Computed values

## NdCuZnP2 (P2/m)
GGA-PBE results
cell volume (Z = 2): 188.3 Å³

## Al4O4I3Br (Cm)
BEEF-vdW results
cell volume: 491.9 Å³
number of formula units Z: 2
volume per atom: 20.50 Å³

## GaSi4As (P63mc)
r²SCAN+rVV10 results
cell volume: 250.0 Å³
number of formula units Z: 2

## AuCo2NiSn4 (P2/m)
GGA-PBEsol results
cell volume: 142.6 Å³
number of formula units Z: 1

## ScZr3N (Pm-3m)
r²SCAN results
cell volume (5 atoms): 95.30 Å³

## Co3B (tricobalt boride) (I-42m)
r²SCAN results
remark: doubtful
cell volume (Z = 8): 294.0 Å³
volume per atom: 9.188 Å³

## LaSc2Ga2 (Fmmm)
r²SCAN results
cell volume: 484.4 Å³
number of atoms in the cell: 20

## Cs2GeF2Cl4 (I4/mmm)
r²SCAN results
cell volume: 512.1 Å³
number of atoms in the cell: 18